{"formula": "Ga3Ag4ZnSr2", "sg": "P-4m2", "xc": "PET-OMAD-S (machine-learned potential)", "volume of the conventional unit cell (10 atoms) [Å³]": 211.0}